[r2SCAN] Hf4N in No. 221: wavenumber of the lowest-lying optical phonon at the Brillouin zone centre (negative if imaginary) = 108.7 cm^-1, directionally averaged linear coefficient of thermal expansion (CTE) at room temperature = 6.079 ppm/°C, heat-capacity-weighted average of the mode Grüneisen parameters at room temperature = 1.337, heat capacity Cp at room temperature = 116.40 J/(mol K), absolute entropy at 298.15 K = 174.50 J/(mol K)
[r2SCAN] La3Pd4Sn4 in No. 71: E_hull = 84 meV/atom, cohesive energy = 4.59 eV/atom, total DOS at the Fermi energy = 0.62 per eV per atom, γ_bare = 16.1 mJ/(mol K²), ρ_calc = 8.50 g/cm³, energy of formation including the spin-orbit interaction = -0.842 eV/atom
[r2SCAN+rVV10] cubic rubidium selenide (Rb2Se): heat capacity at constant volume (50 K) = 49.8 J/(mol K), heat capacity at constant volume (100 K) = 66.9 J/(mol K), heat capacity at constant volume (200 K) = 72.6 J/(mol K), heat capacity at constant volume (298 K) = 73.8 J/(mol K), heat capacity at constant volume (600 K) = 74.7 J/(mol K), heat capacity at constant volume (1000 K) = 74.7 J/(mol K) [measured: heat capacity 74.7 J/(mol K) (298.15 K)]
[PBEsol+DMFT] TaPdSi in No. 189: electronic specific heat coefficient = 7.686 mJ/(mol K²)
[r2SCAN] Y3Pd4Zn2 in No. 12: E_hull = 46 meV/atom, cohesive energy = 4.30 eV/atom, total DOS at the Fermi energy = 0.56 per eV per atom, γ_bare = 11.88 mJ/(mol K²), ρ_calc = 7.64 g/cm³
[r2SCAN] Sc2Mo2Ge2C in No. 12: E_hull = 63 meV/atom, cohesive energy = 5.49 eV/atom, total DOS at the Fermi energy = 0.23 per eV per atom, γ_bare = 3.78 mJ/(mol K²), ρ_calc = 6.32 g/cm³
[PET-OMAD-S (machine-learned potential)] Al2STe2 in No. 44: wavenumber of the lowest-lying optical phonon at the Brillouin zone centre (negative if imaginary) = 72.73 cm^-1, directionally averaged linear coefficient of thermal expansion (CTE) at room temperature = 6.699 ppm/°C, heat-capacity-weighted average of the mode Grüneisen parameters at room temperature = 0.343, heat capacity Cp at room temperature = 113.05 J/(mol K), absolute entropy at 298.15 K = 171.30 J/(mol K)
[r2SCAN+rVV10] melt-quenched amorphous 63SiO2–37MgO (mol%) (remark: a learned potential made the glass): phonon entropy Sph (T = 300 K) = 1.77 k_B per atom, zero-point energy = 95.3 meV/atom
[r2SCAN+rVV10] BiScS2 in P3m1: E_hull = 77 meV/atom, cohesive energy = 4.63 eV/atom, total DOS at the Fermi energy = 0.14 per eV per atom, γ_bare = 1.36 mJ/(mol K²), ρ_calc = 5.58 g/cm³, energy of formation including the spin-orbit interaction = -1.402 eV/atom
[r2SCAN] marcasite LiO2 in Pnnm: phonon entropy at 50 K = 1.5 J/(mol K), phonon entropy at 100 K = 9.9 J/(mol K), phonon entropy at 200 K = 33.9 J/(mol K), phonon entropy at 298 K = 54.6 J/(mol K), phonon entropy at 600 K = 98.7 J/(mol K), phonon entropy at 1000 K = 134.7 J/(mol K)
[r2SCAN] Heusler LuPd2In in Fm-3m: E_hull = 0.0 meV/atom, cohesive energy = 4.62 eV/atom, total DOS at the Fermi energy = 0.43 per eV per atom, γ_bare = 4.08 mJ/(mol K²), ρ_calc = 11.29 g/cm³
[r2SCAN] CuZnAl4 in No. 141: E_hull = 5 meV/atom, cohesive energy = 3.39 eV/atom, total DOS at the Fermi energy = 0.25 per eV per atom, γ_bare = 3.60 mJ/(mol K²), ρ_calc = 4.00 g/cm³